According to r2SCAN with HSE06 band edges, a substitutional Ni impurity at the Si site in 3C-carborundum (F-43m) (optimal growth conditions for forming the defect) has an E_f(q = +2, EF = E_VBM) of 2.92 eV, an E_f(q = +1, EF = E_VBM) of 3.39 eV, an E_f(q = 0, EF = E_VBM) of 4.30 eV, an E_f(q = -1, EF = E_VBM) of 5.65 eV and an E_f(q = -2, EF = E_VBM) of 8.43 eV.
At the r2SCAN shifted to the HSE06 gap level, trigonal BiHfSbO6 (P-31c) shows an index of refraction at 589 nm for light polarized perpendicular to the c-axis of 2.19 and a refractive index along the c axis at 589 nm of 2.14.
According to r²SCAN, orthorhombic MgCd2S3 (Immm) (under +1.5% shear between [010] and [001]) has a lowest zone-centre optic mode frequency (negative when imaginary) of 82.43 1/cm, a lattice thermal conductivity (κxx + κyy + κzz)/3 at room temperature of 2.740 W/mK and a direction-averaged lattice contribution to the thermal conductivity at room temperature with every element isotopically pure of 2.752 W/mK.
According to r2SCAN+U+rVV10, monoclinic Na2Mn2Cl7 (C2/m) has an atomic volume of 26.8 A^3/atom.
At the DD-RSH-CAM with spin-orbit coupling level, tetragonal BaSrCaH2S2 (I4mm) shows a calculated VBM–CBM gap of 4.42 eV.
At the r²SCAN level, trigonal BiPdSe (P3m1) shows a DOS at the Fermi level (SOC included) of 0.47 per eV per atom.
According to r²SCAN, La2MgSi2 (P4/mbm) has an enthalpy of formation of -0.72 eV atom⁻¹.
At the r2SCAN+rVV10 with HSE06 band edges level, P-4m2 AlInAs2(100) [zincblende (110)] deposited on R-3m Ba3As2O8(0001) shows a valence band offset Ev(film) − Ev(substrate) of 0.997 eV and a conduction band offset Ec(film) − Ec(substrate) of -3.87 eV.
According to r²SCAN, monoclinic Cu2AlSe2S (Cc) has a mean Bader basin volume V_Bader of Cu of 14.2 Å³, a mean Bader basin volume V_Bader of Al of 6.0 Å³, a mean Bader basin volume V_Bader of Se of 29.1 Å³ and a mean Bader basin volume V_Bader of S of 27.9 Å³.
At the r²SCAN level, monoclinic Y2CuPdO6 (P21/c) shows a hydrostatic pressure coefficient of the energy gap of -5.1 meV/GPa, a calculated dE_g/d ln V of 0.94 eV, a calculated slope of the minimum direct gap vs. ln(V/V0) of 0.67 eV, a volume dependence of the magnetic moment, ∂ln m/∂ln V of 0.06 and a bulk modulus (K) of 186 GPa.
At the r2SCAN+rVV10 level, tetragonal ordered Cd0.75Zn0.25Te (I-42m) shows an energy above the convex hull of 4 meV atom⁻¹, a cohesive energy of 2.48 eV atom⁻¹, a mass density of 5.77 g/cm3 and a formation enthalpy with spin-orbit coupling of -0.509 eV atom⁻¹.
According to r²SCAN, tetragonal U3Fe2C5 (I4/mmm) has an on-site magnetic moment m_Fe of 2.58 Bohr magnetons.